compound & space group & theory & calculated band gap Eg [eV] \\
\hline
CaMoON₂ & No. 1 & DFT-r2SCAN & 1.1 \\